Calculated properties

With r2SCANh, we obtain for MnGeP2 in I-42d, tetragonal (remark: in its own antiferromagnetic order) a total magnetic moment of 0.00 μB per formula unit.
Calculations on Zr3GeN in Cmcm, orthorhombic with r²SCAN yield a magnetic moment of 0.00 μB per formula unit.